Calculated properties

1. CsSe3S3 in P-1: r2SCAN+rVV10 volume of the unit cell (Z = 4) 870.2 Å³
2. cubic Ca3AsN: r2SCAN meta-GGA volume of the unit cell (Z = 1) 106.4 Å³, volume per atom 21.28 Å³
3. orthorhombic Rb2GdScO4 in #57: r2SCAN meta-GGA volume of the unit cell 515.5 Å³, number of formula units Z 4, volume per atom 16.11 Å³
4. orthorhombic CoPtNi2 in #47: SevenNet-0 (machine-learned potential) volume of the unit cell 48.57 Å³, number of formula units Z 1
5. orthorhombic Pb2AsP in #38: PET-MAD-S 1.6 (machine-learned potential) volume of the unit cell 633.2 Å³, number of atoms in the cell 24, volume per atom 26.38 Å³
6. tetragonal Tm2NpO6 in #136: r2SCAN meta-GGA volume of the unit cell 252.9 Å³, number of formula units Z 2
7. orthorhombic Ca6MgAu2 in #71: r2SCAN meta-GGA volume of the unit cell (36 atoms) 1143 Å³
8. monoclinic ZnWO4: rev-vdW-DF2 volume of the unit cell (12 atoms) 133.4 Å³
9. Hf2Zr2TiO10 in R-3m: MACE-MPA-0 (machine-learned potential) volume of the unit cell (hexagonal axes) 486.2 Å³, number of formula units Z 3, volume per atom 10.81 Å³
10. ZrAu4 in I4/m: DFT (PBEsol) volume of the unit cell (Z = 2) 175.5 Å³, volume per atom 17.55 Å³
11. CaAgCuO4 in C2/c: r2SCAN meta-GGA volume of the unit cell (28 atoms) 330.7 Å³, volume per atom 11.81 Å³
12. orthorhombic YPtSn in #62: r2SCAN meta-GGA volume of the unit cell (Z = 4) 262.1 Å³
13. monoclinic DyB3O6 in #5: r2SCAN meta-GGA volume of the unit cell (Z = 2) 235.0 Å³
14. hexagonal SiC in #187: GFN1-xTB (tight binding) volume of the unit cell (2 atoms) 19.55 Å³, volume per atom 9.776 Å³
15. ZnAg3 in Pm-3m: DFT-LDA volume of the unit cell (4 atoms) 61.42 Å³
16. Al2In in C2/m: PET-OMat-S (machine-learned potential) volume of the unit cell (6 atoms) 123.7 Å³